Task: estimate the r²SCAN result for ZnPuF6·3H2O (C2/c).
Answer: electron effective mass at 2° from the c axis 27 m0

Task: estimate the r2SCAN+rVV10 result for CsYI4 (C2/c).
Answer: electron effective mass at 7° from the c axis 1.1 m0, electron m* (∥ b) 3.8 m0 and m_n* at 7° to the bc-plane normal 5.3 m0

Task: estimate the r²SCAN result for Nd2(HPO3)3·H2O (P21/c).
Answer: m_n* at 24° to the bc-plane normal 4.2 m0, electron m* (∥ b) 10 m0 and effective electron mass at 3° to the [10−1] direction 46 m0

Q: What does r²SCAN give for Ce2YTiN5 (Cmc21)?
A: The electron effective mass along c is 3.6 m0 and the effective electron mass in the a direction is 3.9 m0.